## triclinic Mg4ZrN4 in P-1, #2, vacant N site (Va_N), site 2i at 0.02 0.32 0.88
r2SCAN with HSE06 band edges results
remark: further charges may be stable
unpaired electrons (charge +3): 0.00
unpaired electrons (charge +2): 1
unpaired electrons (charge +1): 0.00

## KCuCl2 in R-3m, +2% biaxial strain in the (0001) plane
LDA results
lowest optical phonon at the zone centre (negative if imaginary): 94.11 cm⁻¹
mean electronic relative permittivity: 2.454
long-wavelength refractive index (mean over directions): 1.567
birefringence (extraordinary less ordinary index): 0.159

## monoclinic ordered CuGaSe1.5S0.5 in C2, #5
r2SCAN+rVV10 results
largest acousto-optic figure of merit for longitudinal sound: 54.90 10⁻¹⁵ s³/kg
largest Brillouin figure n⁷p²/ρv: 646.2 10⁻⁹ m² s/kg
change of the mean refractive index with pressure: -15.47 10⁻³ per GPa
largest stress-optic coefficient: 35.44 per TPa

## La2Pd3Si2 in C2/m
r2SCAN results
electrons per atom (filled shells, La 5d): 2.2
band centre from the Fermi level (filled shells, La 5d): -2.25 eV
electrons per atom (filled shells, La 4f): 0.2
band centre from the Fermi level (filled shells, La 4f): -1.91 eV
electrons per atom (filled shells, Pd 4d): 9.2
band centre from the Fermi level (filled shells, Pd 4d): -3.49 eV

## interface between crystalline MoTaN2 and a-Al2O3, with 7 O/nm² at the interface
r2SCAN results
remark: a learned potential made the glass
work function of the parted electrode: 6.148 eV

## trigonal SrAs2O6 in P-31m, #162, Mo atom occupying an As lattice site (Mo_As), in the growth that favours it most
r2SCAN with HSE06 band edges results
formation energy with Fermi level at valence band top (charge +1): -1.70 eV
formation energy with Fermi level at valence band top (charge 0): 1.30 eV
formation energy with Fermi level at valence band top (charge -1): 6.45 eV

## monoclinic FrCo3O6 in C2/m, #12
r2SCAN+U results
field gradient Vzz (Fr): -49.1 ×10²¹ V/m²
field gradient's asymmetry (Fr): 0.05

## CsUPuO6 in Imma
r2SCAN results
calculated band gap: 1.17 eV